Calculated properties

At the PBE+D3(BJ) level, a 2D sheet of TiSn2SSe5 in Cm (thickness of 2 layers) shows a cleavage energy of 0.42 J/m².

According to PBE+D3(BJ), a 2D sheet of ZrPtSe4 in P2/m (thickness of 4 layers) (remark: doubtful: the cells may differ in a second way, such as a distortion that only some of them made, so their differences needn't come from the stated change) has a cleavage energy of -0.08 J/m².

According to PBE+D3(BJ), a 2D sheet of indium monotelluride in P63/mmc (1-layer) has a cleavage energy of 0.30 J/m².

According to r²SCAN+D3(BJ), a sheet of SnGeS4 in I41/a (1 layer) has a cleavage energy of 0.28 J/m².

At the rev-vdW-DF2 level, a 2D sheet of carbon in R-3m (1-layer) shows a cleavage energy of 0.32 J/m².

At the PBE+D3(BJ) level, a 2D sheet of 3R-tungsten disulphide in R3m (1-layer) shows a cleavage energy of 0.55 J/m².

According to PET-MAD-S 1.6+D3(BJ) (machine-learned potential), a 2D sheet of BiSbBr6 in C2 (1-layer) has a cleavage energy of 0.20 J/m².

At the PBE+D3(BJ) level, a 2D sheet of tantalum(IV) sulfide in R-3m (thickness of 3 layers) shows a cleavage energy of 0.56 J/m².